DFT results

- Sb2AlP2As (I4/mmm): DFT-PBEsol conventional cell volume (12 atoms) 245.0 Å³
- ordered KTa0.5Nb0.5O3 (P4/mmm): DFT-PBE cell volume V 130.6 Å³, number of atoms in the cell 10